DFT results

Y4PdPt3 [Pm] / r2SCAN meta-GGA / volume: 22.1 A^3/atom
Rb2U2O7 [P21/c], (001) surface plane, a half layer of O termination above O and O, from the bulk band edges / r2SCAN meta-GGA / valence band maximum below the vacuum level: 5.15 eV
Ni2Cu2Al3 [R3m], (11-20) surface plane, 6.7 Å slab / r2SCAN+rVV10 (remark: doubtful: it includes the strain energy of another functional's geometry) / γ_surf: 1.70 J/m2
C4H3BrN2O [P21/c] / r2SCAN+rVV10 / m*_DOS (electrons): 4.8 m_e / effective density of states at the conduction band edge at 300 K: 2.7e+20 cm⁻³ / energy of the next conduction band above the lowest one: 0.00 eV / hole effective mass mh*: 3.4 m_e / hole density-of-states effective mass: 3.8 m_e / effective density of states in the valence band at 300 K: 1.9e+20 cm⁻³
amorphous Si0.79Al0.21O0.74N0.77 / r2SCAN+rVV10 (remark: a learned potential made the glass) / dielectric constant (electronic part): 3.25 / static dielectric constant κ: 6.96
Ag2HgSnTe2Se2 [Fmm2] / r2SCAN+SOC (remark: The undoped crystal's own electrons and holes change the coefficient by 10 μV/K or more up to 10¹⁹ per cm³ at 300 K, up to 10²⁰ at 600 K and up to 10²⁰ at 900 K, and the second set's often at heavier doping and lower temperature too. Those values, of which some even have their sign reversed, hang on the overlap, and on giving electrons and holes the same relaxation time. r2SCAN can close a real gap. HSE06 gives these bands a gap of 0.12 eV) / undoped electrical conductivity over relaxation time along the a axis at 300 K: 1.7 ×10¹⁸ per Ω m s / undoped electrical conductivity over relaxation time along the a axis at 600 K: 4.8 ×10¹⁸ per Ω m s / undoped electrical conductivity over relaxation time along the a axis at 900 K: 9.4 ×10¹⁸ per Ω m s / σb/τ (undoped, 300 K): 0.82 ×10¹⁸ per Ω m s / σb/τ (undoped, 600 K): 2.3 ×10¹⁸ per Ω m s / σb/τ (undoped, 900 K): 4.3 ×10¹⁸ per Ω m s
C12H36AlCl3O6S6 [R-3] / r2SCAN+rVV10 / E_f: -0.44 eV/atom
ZrS2I2 [C2/m], neutral iodine-on-sulfur antisite defect (I_S) (site 1 of 2), 30-site supercell, all Δμ = 0 relative to the elemental phases / rVV10 / E_form: 0.69 eV
ordered P2Se0.75S4.25 [C2] / r2SCAN meta-GGA / net spin moment: 0.00 μB/atom
Sr2MnIr3Ge4 [P-4m2] / r2SCAN meta-GGA / avg. Bader charge (Sr): 1.40 e / avg. Bader charge (Mn): 0.61 e / avg. Bader charge (Ir): -1.19 e / avg. Bader charge (Ge): 0.04 e
AuCuCl6 [R-3] / PET-MAD-S 1.6 (machine-learned potential) / bulk modulus K: 28 GPa
W2Fe5SiB2 [P4/mbm] / r2SCAN meta-GGA / electric field gradient Vzz at W: -23.2 ×10²¹ V/m² / asymmetry parameter η of the W EFG tensor: 0.98 / electric field gradient Vzz at Si: 1.38 ×10²¹ V/m² / asymmetry parameter η of the Si EFG tensor: 0.00 / electric field gradient Vzz at B: 0.10 ×10²¹ V/m² / asymmetry parameter η of the B EFG tensor: 0.97
Fe5Ni [Cmmm] / r2SCAN+rVV10 / bulk modulus K: 191 GPa
orthorhombic LaYO3, (001)-plane biaxial strain: +2.4%, cell clamped out of plane / DD-r2SCANH / computed band gap: 7.20 eV
SrIrAgGe [P4/nmm] / r2SCAN meta-GGA / λ at the reflectance dip: 490 nm / minimum reflectance of the dip: 38 %
Mn3B [Pnma] / r2SCAN meta-GGA / maximum atomic magnetic moment μ_max: 2.92 μB / saturation magnetic polarisation Js: 0.00 T / magnitude of the spin polarisation of the Fermi-level density of states: 0.00 %
Hf2CS [R3m] / r2SCAN meta-GGA / DOS at EF: 0.084 per eV per atom
ordered GaSe0.5S0.5 [R3m], freestanding sheet, 1L / r2SCAN+D3(BJ) / cleavage energy: 0.26 J/m2
LaAu5Ga2Sn [P4/mmm], neutral Sn vacancy, 36-atom cell, from the pure elements / HSE06 hybrid DFT (remark: doubtful: it includes the strain energy of another functional's geometry) / E_form: 0.73 eV
Ti2WIn [P4/mmm] / HSE03+SOC / lowest zone-center optical phonon frequency (negative if imaginary): 121.5 cm^-1
CsKCd2SPo2 [Cm] / HSE06 hybrid DFT / lowest zone-center optical phonon frequency (negative if imaginary): 37.74 cm^-1
NbIr3 [P63/mmc] / r2SCAN meta-GGA / dNN(Ir–Ir): 2.73 Å / dNN(Nb–Ir): 2.76 Å
Rb3As5O9 [P31m] / r2SCAN shifted to the HSE06 gap / energy at which direct absorption first reaches 1 per micrometre: 4.47 eV / computed excess of the optical onset over the energy gap: 0.12 eV / energy at which direct absorption first reaches 10 per micrometre: 4.89 eV / α at 589 nm (direct transitions only): 0.00 per μm / ideal PCE at 0.5 μm absorber thickness (direct transitions only): 0.0 %
TiOsFeAl [F-43m], +3.6% equibiaxial strain in (001) / WC / net spin moment: 0.22 μB/atom